Calculated properties

r2SCAN+rVV10 gives RbNaTl2Te4 [I422] a ρ of 6.24 g/cm3, an energy relative to competing phases of 52 meV/atom and a cohesive energy E_c of 2.64 eV atom⁻¹.
rev-vdW-DF2 predicts that ScAlSe3 [Pm] has a ρ of 4.02 g/cm3 and an energy relative to competing phases of 22 meV/atom.
r²SCAN predicts that KMg2Zn2As3 [P-4m2] has a ρ of 3.94 g/cm3 and a cohesive energy E_c of 2.58 eV atom⁻¹.
r²SCAN predicts that Na5Cr2Nb3O10 [P3m1] has a ρ of 5.15 g/cm3, an energy relative to competing phases of 6 meV/atom and a cohesive energy E_c of 5.39 eV atom⁻¹.
r²SCAN predicts that RbSiON [Iba2] has a ρ of 4.00 g/cm3 and a cohesive energy E_c of 5.07 eV atom⁻¹.
GGA-PBEsol predicts that CaRh2Ge2 [I4/mmm] has a ρ of 7.398 g/cm3, a mean distance to the closest neighbouring atom of 2.581 Å, a lattice parameter a of 4.119 Å, a lattice constant c of 10.35 Å and an average of the 5 shortest interatomic distances from the Ge site of 2.463 Å.
r2SCAN+D4 gives GaOF [P41212] a ρ of 5.31 g/cm3.
Experimentally, CaTe (Fm-3m) has a density of 4.33 g/cm³ (B1) and a cohesive energy of 662 kJ/mol (heats of formation). r2SCAN+rVV10 predicts that rock-salt calcium telluride [Fm-3m] has a ρ of 4.35 g/cm3 and a cohesive energy E_c of 4.29 eV atom⁻¹.
r²SCAN gives RbBrCl2 [R-3m] a ρ of 3.19 g/cm3, an energy relative to competing phases of -48 meV/atom and a cohesive energy E_c of 2.38 eV atom⁻¹.
r²SCAN predicts that YPd2In [P63/mmc] has a ρ of 8.66 g/cm3, an energy relative to competing phases of 13 meV/atom, a cohesive energy E_c of 4.54 eV atom⁻¹ and an electronic density of states at the Fermi level N(E_F) of 0.52 per eV per atom.
GGA-PBE gives rubidium orthoborate (Rb3BO3) [P63/m] a ρ of 3.00 g/cm3, an energy relative to competing phases of 8 meV/atom and a cohesive energy E_c of 4.40 eV atom⁻¹.
r2SCAN+rVV10 predicts that NaPt2AlO6 [Cmcm] has a ρ of 6.93 g/cm3, an energy relative to competing phases of 35 meV/atom and a cohesive energy E_c of 4.94 eV atom⁻¹.
r²SCAN predicts that NaAgPb2 [Cmcm] has a ρ of 8.33 g/cm3, a cohesive energy E_c of 2.42 eV atom⁻¹ and an electronic density of states at the Fermi level N(E_F) of 0.39 per eV per atom.
GGA-PBE gives Cs2NaYF6 [Fm-3m] a ρ of 4.19 g/cm3, an energy relative to competing phases of -21 meV/atom and a cohesive energy E_c of 4.70 eV atom⁻¹.
r2SCAN+rVV10 predicts that MnNi2P [Cmcm] has a ρ of 7.24 g/cm3, an energy relative to competing phases of 77 meV/atom, a cohesive energy E_c of 4.69 eV atom⁻¹ and an electronic density of states at the Fermi level N(E_F) of 0.50 per eV per atom.
When LaF3 (P-3c1) is measured, the cohesive energy is 6.13 eV per atom (heats of formation). When LaF3 (hexagonal, P-3c1) is measured, the density is 5.94 g/cm³. r²SCAN gives LaF3 [P63/mmc] a ρ of 5.92 g/cm3 and a cohesive energy E_c of 6.13 eV atom⁻¹.